DFT results

Task: estimate the vdW-DF-cx result for AgTi2 [I4/mmm].
Answer: conventional cell volume 99.96 Å³ and number of atoms in the cell 6